DFT results

amorphous indium zinc tin oxide (In0.47Zn0.27Sn0.26O1.495); r2SCAN with HSE06's shift (remark: a learned potential made the glass); index of refraction (n) for 633 nm light 2.134
a-Sn0.54Ge0.3Ga0.16Ox; r2SCAN with HSE06's shift (remark: a learned potential made the glass); index of refraction (n) for 633 nm light 1.972
amorphous tin zinc indium oxide (Sn0.38Zn0.32In0.3O1.53); r2SCAN with HSE06's shift (remark: a learned potential made the glass); index of refraction (n) for 633 nm light 2.082
a-In0.41Sn0.3Mg0.17Ge0.12Ox; r2SCAN with HSE06's shift (remark: a learned potential made the glass); index of refraction (n) for 633 nm light 2.009
a-Sn0.4In0.33Ge0.27Ox; r2SCAN with HSE06's shift (remark: a learned potential made the glass); index of refraction (n) for 633 nm light 2.049
a-InSnAlOx (In:Sn:Al = 79:11:10); r2SCAN with HSE06's shift (remark: a learned potential made the glass); index of refraction (n) for 633 nm light 2.092
a-Al0.38In0.36Sn0.26Ox; r2SCAN with HSE06's shift (remark: a learned potential made the glass); index of refraction (n) for 633 nm light 1.939
a-In0.36Sn0.35Si0.29Ox; r2SCAN with HSE06's shift (remark: a learned potential made the glass); index of refraction (n) for 633 nm light 1.901
a-Si0.545N0.455:H (12 at.% H, 2.403 g/cm3); r2SCAN with HSE06's shift (remark: a learned potential made the glass; this method failed a lab check: refractive index); index of refraction (n) for 633 nm light 2.469
a-In0.65Mg0.14Ge0.13Zn0.08Ox; r2SCAN with HSE06's shift (remark: a learned potential made the glass); index of refraction (n) for 633 nm light 2.040